compound & functional & valence offset (film less substrate) [eV] & conduction offset (film less substrate) [eV] \\
\hline
HgCdTe2(001) [zincblende (100)]/NaScO2(10-14) & r2SCAN+rVV10 with HSE06 band edges & 1.99 & -3.36 \\
P2/c ScNbO4(010) on F-43m CdTe(110) & r2SCAN+rVV10 with HSE06 band edges & -2.53 & 1.32 \\